Computed values

orthorhombic Y2ScCuAl3Ge2 [#38]; DFT (r2SCAN); CIELAB lightness L*: 78; CIELAB a*: 1; b* coordinate in CIELAB colour space: 0.00; chroma C*: 1
PdAu6In [P-6m2]; DFT (r2SCAN); CIELAB lightness L*: 85; CIELAB a*: 0.00; b* coordinate in CIELAB colour space: 12; chroma C*: 12